First-principles data

r²SCAN run on o-HfO2 (Pca21, no. 29), defect pair of titanium substituting for hafnium and a native oxygen interstitial (Ti_Hf–O_i) finished: metastable transition level above valence band (+2/+1) = 0.14 eV, metastable transition level above valence band (+1/0) = 0.27 eV, metastable transition level above valence band (0/-1) = 2.03 eV, metastable transition level above valence band (-1/-2) = 1.17 eV, metastable transition level above valence band (-4/-5) = 5.11 eV
HSE run on BaTe2 (I4/mcm, no. 140) finished: calculated least direct gap = 1.95 eV
r²SCAN run on Y2Ru2Si2C (C2/m, no. 12) finished: density = 6.34 g/cm³, energy above competing phases = -24 meV/atom, cohesive energy = 6.25 eV/atom, states at Fermi level = 0.43 per eV per atom
r²SCAN run on KReO4 (I41/a), at 300 K finished: median speed (heat carriers) = 1.6 km/s, median lifetime (heat carriers) = 5.8 ps
Boltzmann equation in r2SCAN, with Pd's mass set to 58.7 run on high-pressure cubic PdF2, temperature: 300, mass of: Pd, mass: 58.7 finished: mean width of the phonons, as a share of their frequency, at 300 K by the Boltzmann equation in r2SCAN, with one element's mass changed = 1.21 %, share of the lattice thermal conductivity that is tunnelling between modes at 300 K by the Boltzmann equation in r2SCAN, with one element's mass changed = 3.47 %, share of the heat-carrying phonons' scattering that is by four-phonon collisions at 300 K by the Boltzmann equation in r2SCAN, with one element's mass changed = 11.6 %, free path beyond which half of the heat is carried at 300 K by the Boltzmann equation in r2SCAN, with one element's mass changed = 22.7 nm
HSE run on monoclinic ZrO2 (P21/c, no. 14), defect pair of tantalum substituting for zirconium and hydrogen in an interstitial position (Ta_Zr–H_i) finished: transition level above valence band (+2/0) = 3.71 eV, transition level below conduction band (+2/0) = 1.50 eV, transition level above valence band (0/-1) = 4.90 eV, transition level below conduction band (0/-1) = 0.31 eV
r2SCAN with HSE06 band edges run on M'-YTaO4 (P2/c), O vacancy, site 4g at 0.27 0.44 0.99 finished: transition level above valence band (+2/+1) = 3.68 eV, transition level below conduction band (+2/+1) = 1.99 eV, transition level above valence band (+1/0) = 3.76 eV, transition level below conduction band (+1/0) = 1.92 eV, transition level above valence band (0/-1) = 4.94 eV, transition level below conduction band (0/-1) = 0.74 eV
HSE run on Na4Ba3As4 (Immm, no. 71) finished: calculated band gap = 0.54 eV